DFT results

MS2 run on HfZrSbAs (P-3m1) finished: calculated E_g = 0.00 eV
HSE06 run on Cr2MoSe4Te2 (P3m1) (remark: not the ground state; doubtful) finished: calculated E_g = 0.00 eV
r²SCAN+rVV10 run on Rb2Ag2GeSe4 (Fddd) finished: calculated E_g = 1.61 eV [expt.: Rb2Ag2GeSe4 (orthorhombic): band gap = 1.83 eV]
r2SCAN run on NiCu4Ga (C2/m) finished: calculated E_g = 0.00 eV